Simulation summary

Cr1 N2 Ta1 (space group P-6m2); DFT-PBEsol (remark: not the ground state); total spin moment per formula unit 0.84 μB
La1 Si2 (space group P6/mmm); DFT-PBEsol; total spin moment per formula unit 0.00 μB
As4 B1 Cu1 Si2 (space group I-4); DFT-r2SCAN; total spin moment per formula unit 0.00 μB
LiRhTiO4 (space group Pmc21); DFT (LDA); total spin moment per formula unit 0.00 μB